Calculated properties

## BeCu2SiTe4 [I-42m]
DFT (r2SCAN) results
cell volume V: 402.0 Å³
number of formula units Z: 2

## CaPd2Cu3 [P6/mmm]
DFT (r2SCAN) results
volume of the unit cell (6 atoms): 95.40 Å³
volume per atom: 15.90 Å³

## LaFeGa5 [P4/mmm]
DFT-PBEsol results
remark: not the ground state; doubtful
conventional cell volume: 127.1 Å³
number of atoms in the cell: 7

## ThB2 [P6/mmm]
DFT (r2SCAN) results
volume of the unit cell (3 atoms): 40.83 Å³

## Na2CdSiSeS3 [Cmm2]
hybrid DFT (HSE06) results
unit cell volume: 699.8 Å³
number of formula units Z: 4

## K2Ta3Se6 [P-62m]
DFT (r2SCAN) results
unit-cell volume: 267.0 Å³
number of atoms in the cell: 11

## SrRuFeB2 [I-4m2]
SevenNet-l3i5 (machine-learned potential) results
unit-cell volume: 153.4 Å³
number of formula units Z: 2

## LaZnPO [P4/nmm]
PET-OMAD-S (machine-learned potential) results
conventional cell volume (8 atoms): 139.9 Å³
volume per atom: 17.49 Å³

## orthorhombic BaSi2 [Pnma]
PET-OMAD-S (machine-learned potential) results
cell volume: 667.1 Å³
number of atoms in the cell: 24
volume per atom: 27.79 Å³

## InAl4N2As3 [I-4m2]
DFT-PBEsol results
cell volume V: 351.5 Å³
number of formula units Z: 2
volume per atom: 17.58 Å³

## GaO [Imm2]
DFT-PBEsol results
volume of the conventional unit cell: 122.6 Å³
number of formula units Z: 4
volume per atom: 15.32 Å³

## Ca2BiNbO6 [Pmm2]
MACE-MPA-0 (machine-learned potential) results
unit cell volume: 173.2 Å³
number of formula units Z: 1
volume per atom: 17.32 Å³